formula & symmetry & functional & result \\
\hline
Bi$_{3}$Ba$_{5}$F & I4/mcm, no. 140 & r2SCAN+rVV10 & band gap pressure coefficient -72.6 meV/GPa; calculated derivative of the band gap with respect to ln V 2.03 eV; bulk modulus B 27.9 GPa \\
Pd2AuF11 & Ibam & r2SCAN+rVV10 & band gap pressure coefficient -16.7 meV/GPa; calculated derivative of the band gap with respect to ln V 0.25 eV; calculated direct band gap deformation potential ∂E$_{g}$,dir/∂ln V 0.25 eV; bulk modulus B 14.8 GPa \\
SrSeO4 & Cmce & r2SCAN & band gap pressure coefficient 45.1 meV/GPa; calculated derivative of the band gap with respect to ln V -2.63 eV; calculated direct band gap deformation potential ∂E$_{g}$,dir/∂ln V -2.99 eV; bulk modulus B 58.3 GPa \\
LaCu4In & F-43m & r2SCAN & band gap pressure coefficient -11.6 meV/GPa; calculated derivative of the band gap with respect to ln V 1.16 eV; calculated direct band gap deformation potential ∂E$_{g}$,dir/∂ln V -0.96 eV; bulk modulus B 100 GPa \\